First-principles data

Ag2Zr(SeO3)2F2 in Cmce, oxygen vacancy, 16g site at (0.18, 0.07, 0.49); r2SCAN with HSE06 band edges (remark: further charges may be stable); E_ZPL (electron capture, initial charge +1): 2.08 eV; relaxation energy E_rel (electron capture, initial charge +1): 0.89 eV; average phonon energy ⟨ħω⟩ for electron trapping at a defect of charge +1: 51 meV; classical electron capture barrier for charge state +1: 0.40 eV; emission maximum assuming radiative electron capture by a center of charge +1: 1.19 eV; photoluminescence linewidth at 300 K for recombination of a conduction-band electron with the defect in charge state +1: 0.58 eV
YTaN2O in Fmmm; MACE-MPA-0 (machine-learned potential); V/N: 12.6 Å³ per atom
Mg2Pd2Si in C2/c; r²SCAN; D_calc: 5.74 g cm⁻³; energy relative to competing phases: 32 meV per atom; cohesive energy Ec: 3.87 eV per atom; total DOS at the Fermi energy: 0.31 per eV per atom
Sr3HfTiO7 in I4mm, +0.75% biaxial strain parallel to (110); r²SCAN; strain energy Es: 1.275 meV per atom; ⟨σ∥⟩ (tension positive): 2.139 GPa
Tl2CoF6 in C2/m; r2SCAN+U; total DOS at the Fermi energy calculated with SOC: 0.25 per eV per atom
wurtzite BeO in P63mc, vacancy of Be next to interstitial H; r²SCAN; binding energy Eb (V_Be^× + H_i^• → (V_Be-H_i)^•, positive = bound): 2.14 eV; binding energy Eb (V_Be′ + H_i^• → (V_Be-H_i)^×, positive = bound): 2.99 eV; binding energy Eb (V_Be′′ + H_i^• → (V_Be-H_i)′, positive = bound): 3.88 eV; binding energy Eb (V_Be′′ + H_i′ → (V_Be-H_i)′′′, positive = bound): -0.92 eV
Rh6Ir2Pt in C2/m; r²SCAN; single-crystal elastic constant C44: 202 GPa; single-crystal elastic constant C55: 154 GPa; single-crystal elastic constant C66: 209 GPa; single-crystal elastic constant C15: 32.1 GPa; single-crystal elastic constant C25: -0.9 GPa; single-crystal elastic constant C35: -32.6 GPa
Sc4O4Se3 in Amm2, n-type carriers; HSE06 + SOC; Seebeck coefficient S at T = 300 K and doping concentration 1e+18 cm⁻³: -525 μV K⁻¹; Seebeck coefficient S at T = 300 K and doping concentration 1e+19 cm⁻³: -328 μV K⁻¹; Seebeck coefficient S at T = 300 K and doping concentration 1e+20 cm⁻³: -137 μV K⁻¹; Seebeck coefficient S at T = 300 K and doping concentration 1e+21 cm⁻³: -21 μV K⁻¹
Mn2RuSe4 in C2/m; r²SCAN; magnetization: 0.69 T; spin polarization ratio at the Fermi level: 91 %
Ag2HgGeTe2Se2 in C2; r2SCAN+rVV10; VBM-referenced center of mass of the occupied Se 4p partial DOS: -3.06 eV
magnesium orthogermanate in Imma, magnesium antisite on the germanium site; r2SCAN with HSE06 band edges; E_ZPL (electron capture, initial charge -1): 2.36 eV; relaxation energy E_rel (electron capture, initial charge -1): 1.22 eV; average phonon energy ⟨ħω⟩ for electron trapping at a defect of charge -1: 63 meV; HR factor S, lower limit (e⁻ capture, charge state -1): 19.3; classical electron capture barrier for charge state -1: 0.26 eV; emission maximum assuming radiative electron capture by a center of charge -1: 1.13 eV
ML ZrNCl on a TaN (100) electrode; r2SCAN+rVV10; unrelaxed separation energy per unit area: 1.28 J m-2; equilibrium interlayer distance deq: 2.64 Å; contact work function: 3.04 eV; vacuum level (VL) shift due to the added sheet: 1.45 eV